Calculated properties

compound  space group  functional  result
SrP  #12  vdW-DF2  cell volume V 227.1 Å³; number of formula units Z 4; volume per atom 28.39 Å³
ordered ZnBr₀.₅Cl₁.₅  #25  r²SCAN+rVV10  cell volume V 148.0 Å³; number of atoms in the cell 6; volume per atom 24.66 Å³
Rb₂NaNiO₃  #38  r2SCAN  cell volume V (Z = 2) 252.8 Å³
RhCuAl6  P4/mmm  MACE-MPA-0 (machine-learned potential)  cell volume V (Z = 1) 116.5 Å³; volume per atom 14.56 Å³
Mg₂Ge₃O₈  #212  r2SCAN  cell volume V 561.6 Å³; number of formula units Z 4
BiMoSbO6  C2  HSE06  cell volume V 529.2 Å³; number of formula units Z 4
La3SnO6  Cmc21  r2SCAN  cell volume V (Z = 4) 659.6 Å³; volume per atom 16.49 Å³
Y₃Fe₅Ge  #74  PBE  cell volume V 638.3 Å³; number of atoms in the cell 36; volume per atom 17.73 Å³
BaSrGe2O6  P4/mmm  rigid-ion Morse (force field)  cell volume V 116.2 Å³; number of atoms in the cell 10
La2Te3Cl  P21/c  r2SCAN  cell volume V 737.8 Å³; number of formula units Z 4
Fe₂TiO₄ (ferrous orthotitanate)  #74  PBEsol  cell volume V (28 atoms) 289.2 Å³
MoRe2O9  P4/mmm  MACE-MPA-0 (machine-learned potential)  cell volume V (Z = 1) 166.1 Å³; volume per atom 13.84 Å³
LaYO₃ (lanthanum yttriate)  #156  SevenNet-0 (machine-learned potential)  cell volume V 76.48 Å³; number of atoms in the cell 5; volume per atom 15.30 Å³
NaLu2TaO6  P21  r²SCAN+rVV10  cell volume V 245.2 Å³; number of formula units Z 2; volume per atom 12.26 Å³
ScPSe₃S  #2  r²SCAN+rVV10  cell volume V 296.8 Å³; number of formula units Z 2; volume per atom 24.73 Å³
NdMn2  Ama2  r2SCAN  cell volume V 512.9 Å³; number of atoms in the cell 24; volume per atom 21.37 Å³